DFT results

We ran r2SCAN+SOC on RbWCl6 (space group R-3m, #166) and found that its electronic DOS in a window of about ±0.2 eV centered on the Fermi energy is 1.053 states/eV per atom. When C16H14F2N2O2 (space group P-1, #2) is calculated with r2SCAN+rVV10, the n-type DOS effective mass is 7.1 m₀, the conduction-band effective DOS at 300 K is 4.8e+20 cm⁻³, the energy separation to the next conduction band is 0.07 eV, the effective mass of holes is 9.0 m₀, the hole DOS mass mdh is 5.6 m₀ and the VB effective density of states at 300 K is 3.3e+20 cm⁻³. We ran r2SCAN on Y2Mg2Cu3 (space group C2/m, #12) and found that its colour parameter L* is 79, its CIELAB red-green coordinate a* is 1, its b* value is 4 and its CIELAB chroma is 4. We ran HSE06 + spin-orbit coupling on holes in CsMgF3 (space group Pm-3m) and found that its (S²σ/τ)_max at T = 300 K is 25 ×10¹⁰ W/(m K² s), its (S²σ/τ)_max at T = 600 K is 51 ×10¹⁰ W/(m K² s) and its (S²σ/τ)_max at T = 900 K is 59 ×10¹⁰ W/(m K² s).